Computed values

We ran r2SCAN+rVV10 on Y2Tl3O2 in #123 and found that its net magnetic moment is 0.00 μB per formula unit.
When fluorosilane in #36 is calculated with rev-vdW-DF2, the net magnetic moment is 0.00 μB per formula unit.